Computed values

Within r2SCAN with spin–orbit coupling, orthorhombic ordered BaTe0.75Se0.25 [Cmmm, No. 65] is found to have an intrinsic S at 900 K of -391 μV/K.

Sr2ScTaO6 [P4/mmm] was studied in PBEsol, where its mean atomic volume equals 13 Å³/atom.

Within r2SCAN+U, NiCr3(SO4)6 [R3] is found to have an E_VBM − E_VBM(opposite spin) of 0.29 eV and an energy of the other spin channel's band edge above the conduction band minimum of 2.99 eV.

Within HSE06+BSE, tetragonal SrPbCr2O8 [I-4m2, No. 119] is found to have a binding energy of the first direct exciton of 2.102 eV and a lowest bright exciton energy of 2.475 eV.

Within r2SCAN, monoclinic WP2 (tungsten diphosphide) [C2/m, No. 12] is found to have a density of electronic states g(E) within roughly 0.4 eV on either side of the Fermi level of 0.298 states/eV per atom.

Within r2SCAN, tetragonal CaCoSi [P4/nmm, No. 129] is found to have an electron–phonon coupling constant λ of 0.27, a share of the total EPC constant due to the three lowest-frequency phonon branches of 46 %, a SC transition temperature (Tc) of 0.00 K, an anisotropic T_c of 0.00 K, an electronic heat capacity coefficient renormalised by electron-phonon coupling of 4.0 mJ/(K² mol of formula units) and a spin-summed density of states at the Fermi energy of 0.44 per eV per atom.

Within r2SCAN with spin–orbit coupling, orthorhombic Sr5Al2Sb6 [Pnma, No. 62] is found to have an energy separation of the spin-split valence bands of 0.00 meV, a k-linear spin-splitting coefficient of the valence band of 0.00 eV Å, a spin-orbit-induced spin splitting in the conduction band of 0.00 meV and a coefficient α of the linear-in-k spin splitting in the conduction band of 0.00 eV Å.

Within r2SCAN, YRhAg2 [I4/mmm] is found to have an electronic density of states at the Fermi level N(E_F) of 0.30 per eV per atom.

Within r2SCAN+U, trigonal BaInMoF6 [P-3, No. 147] is found to have an effective mass of electrons of 0.79 m_0.

monoclinic BiScO4 [P2/c, No. 13] was studied in r2SCAN+rVV10, where its modulus of elasticity in shear equals 68 GPa and its tensile modulus equals 179 GPa.

Within r2SCAN, rhombohedral In3CrS6 [R3, No. 146] is found to have an effective mass of electrons of 1.30 m_0.

triclinic Rb2GaNpCl6 [P-1, No. 2] was studied in r2SCAN+rVV10, where its energy above the convex hull equals 116 meV per atom, its cohesive energy per atom equals 3.80 eV atom⁻¹, its ρ equals 3.55 g/cm^3 and its E_form (SOC) equals -2.031 eV atom⁻¹.